Task: estimate the r²SCAN+rVV10 with HSE06 band edges result for Ta(111) on top of BaMoO₄(001) (remark: this method failed a lab check: a barrier's change between two metals on one substrate).
Answer: Φ_Bn 0.74 eV and Φ_Bp 4.78 eV

Task: estimate the DFT-PBEsol result for In₃IrAu₂ [No. 123].
Answer: D(E) averaged from about 0.2 eV below to about 0.2 eV above E_F 0.362 states/eV per atom, C11 147.1 GPa, C12 104.3 GPa, C13 113.5 GPa, C33 134.7 GPa and C44 -13.96 GPa

Task: estimate the r²SCAN+rVV10 result for Tl₅S₂Br [No. 140].
Answer: modulus of the bromine nuclear quadrupole coupling e²Qq/h 34.7 MHz and highest pure quadrupole resonance frequency of bromine 17.4 MHz

Q: What does SevenNet-l3i5+D3(BJ) (machine-learned potential) give for K2FeGeTe4 [I-42m] (+1% uniaxial strain along [001], other dimensions held) (remark: without LO-TO splitting)?
A: The top zone-centre optical mode is 201 cm^-1.

Q: What does r²SCAN+D3(BJ) give for C₁₀H₆I₂N₂O₄ [No. 2]?
A: The m_h* (harmonic average over directions) is 3.738 mₑ.

Task: estimate the HSE06 + SOC result for n-type carriers in HfIr₃B₄ [No. 176].
Answer: Seebeck coefficient at 300 K and a carrier concentration of 1e+18 cm⁻³ 8 uV/K, Seebeck coefficient at 300 K and a carrier concentration of 1e+19 cm⁻³ 8 uV/K, Seebeck coefficient at 300 K and a carrier concentration of 1e+20 cm⁻³ 9 uV/K and Seebeck coefficient at 300 K and a carrier concentration of 1e+21 cm⁻³ 13 uV/K

Task: estimate the r²SCAN+D3(BJ) result for Ti₂NbAl₉ [No. 69].
Answer: ΔE_f -0.46 eV atom⁻¹

Q: What does r²SCAN + SOC give for SrPt₄P₆ [No. 15] (remark: The undoped crystal's own electrons and holes change the coefficient by 10 μV/K or more up to 10¹⁸ per cm³ at 600 K and up to 10¹⁹ at 900 K, and the second set's often at heavier doping and lower temperature too. Those values, of which some even have their sign reversed, hang on the gap, and on giving electrons and holes the same relaxation time. r2SCAN usually makes a gap too narrow. HSE06 gives these bands a gap of 0.84 eV)?
A: The undoped σ/τ along the least conducting axis at 300 K is 4e-05 ×10¹⁸ per Ω m s, the undoped σ/τ along the least conducting axis at 600 K is 0.029 ×10¹⁸ per Ω m s and the undoped σ/τ along the least conducting axis at 900 K is 0.34 ×10¹⁸ per Ω m s.